## cubic CdF2(111) grown on cubic BaS(100)
r2SCAN+rVV10 results
ideal work of separation: 0.680 J/m2
shortest interfacial contact distance: 2.62 Å
interfacial dipole energy: 1.63 eV

## cubic TiN(100) grown on orthorhombic MgTe2O5(010)
r2SCAN+rVV10 results
remark: this method failed a lab check: work of separation
ideal work of separation: 1.38 J/m2